DFT results

NbBO4 [I-4] by r2SCAN => electrons per atom (filled shells, Nb 4d) 2.7, band centre from the valence band top (filled shells, Nb 4d) -3.48 eV, electrons per atom (filled shells, B 2p) 0.9, band centre from the valence band top (filled shells, B 2p) -5.13 eV, electrons per atom (filled shells, O 2p) 4.8, band centre from the valence band top (filled shells, O 2p) -2.45 eV
Zr3NiPd3As4 [Pm] by r2SCAN => electrons per atom (filled shells, Zr 4d) 3.1, band centre from the Fermi level (filled shells, Zr 4d) -2.96 eV, electrons per atom (filled shells, Ni 3d) 8.9, band centre from the Fermi level (filled shells, Ni 3d) -2.03 eV, electrons per atom (filled shells, Pd 4d) 9.2, band centre from the Fermi level (filled shells, Pd 4d) -3.72 eV
FeCoSi [P-62m] by r2SCAN => electrons per atom (filled shells, Fe 3d) 6.8, band centre from the Fermi level (filled shells, Fe 3d) -2.99 eV, electrons per atom (filled shells, Co 3d) 8.0, band centre from the Fermi level (filled shells, Co 3d) -2.27 eV, electrons per atom (filled shells, Si 3p) 3.1, band centre from the Fermi level (filled shells, Si 3p) -4.54 eV
C11H15N3O6S [P21] by r2SCAN+rVV10 => electrons per atom (filled shells, C 2p) 2.6, band centre from the valence band top (filled shells, C 2p) -5.69 eV, electrons per atom (filled shells, H 1s) 0.6, band centre from the valence band top (filled shells, H 1s) -5.91 eV, electrons per atom (filled shells, O 2p) 4.7, band centre from the valence band top (filled shells, O 2p) -3.51 eV
C10H16N2S4 [P-1] by r2SCAN+rVV10 => electrons per atom (filled shells, S 3p) 4.1, band centre from the valence band top (filled shells, S 3p) -2.38 eV
SrLaPd2Sb2 [P63/mmc] by r2SCAN+rVV10 => electrons per atom (filled shells, La 5d) 2.0, band centre from the Fermi level (filled shells, La 5d) -2.28 eV, electrons per atom (filled shells, La 4f) 0.2, band centre from the Fermi level (filled shells, La 4f) -1.42 eV, electrons per atom (filled shells, Pd 4d) 9.4, band centre from the Fermi level (filled shells, Pd 4d) -2.76 eV
In2SiSeS2 [P-1] by r2SCAN+rVV10 => electrons per atom (filled shells, In 5s) 1.8, band centre from the valence band top (filled shells, In 5s) -3.22 eV, electrons per atom (filled shells, In 5p) 1.1, electrons per atom (filled shells, Si 3p) 2.2, electrons per atom (filled shells, Se 4p) 4.5, band centre from the valence band top (filled shells, Se 4p) -2.79 eV
Ba2PtRhN2 [Pmmm] by r2SCAN => electrons per atom (filled shells, N 2p) 4.2, band centre from the Fermi level (filled shells, N 2p) -4.03 eV